Q: What does HSE give for a Si atom occupying a Hf lattice site in HfZrO4 in Pc, monoclinic (an ordered alloy) (remark: shallow levels aren't counted)?
A: The upper limit of the stable charge-state range is 1 e.

Q: What does HSE give for a B-vacancy complex in diamond-cubic Ge in Fd-3m, cubic (remark: shallow levels aren't counted)?
A: The upper limit of the stable charge-state range is 0 e and the q_min (most negative stable charge) is -3 e.

Task: estimate the HSE result for a Sr atom occupying a Hf lattice site in HfO2 in Pca21, orthorhombic (remark: the host may rearrange around Sr_Hf(+2); shallow levels aren't counted).
Answer: upper limit of the stable charge-state range 2 e

Task: estimate the HSE result for a Zn atom occupying an Al lattice site adjacent to an Al vacancy in alpha-Al2O3 in R-3c, rhombohedral (remark: Zn_Al–v_Al(+2) can rearrange into a lower defect; Zn_Al–v_Al can rearrange into a lower defect; shallow levels aren't counted).
Answer: upper limit of the stable charge-state range 2 e

Q: What does HSE give for Si on Al's site next to interstitial H in zinc-blende AlAs in F-43m (remark: shallow levels aren't counted)?
A: The upper limit of the stable charge-state range is 2 e and the q_min (most negative stable charge) is 0 e.

Task: estimate the HSE result for a Ga atom occupying a Ti lattice site in rutile TiO2 (remark: sensitive to the host's soft mode; shallow levels aren't counted).
Answer: upper limit of the stable charge-state range 1 e and q_min (most negative stable charge) -1 e

Task: estimate the HSE result for a Mg atom occupying an Al lattice site adjacent to a Zr atom occupying an Al lattice site in 2H-AlN (remark: shallow levels aren't counted).
Answer: upper limit of the stable charge-state range 1 e and q_min (most negative stable charge) -1 e

Task: estimate the HSE result for a Mg atom occupying a Ga lattice site adjacent to the F interstitial in wurtzite GaN in P63mc, hexagonal (remark: Mg_Ga–F_i can rearrange into a lower defect; shallow levels aren't counted).
Answer: upper limit of the stable charge-state range 0 e and q_min (most negative stable charge) -2 e